- AuICl (space group I-42d): rev-vdW-DF2 cell volume V (Z = 8) 724.3 Å³, volume per atom 30.18 Å³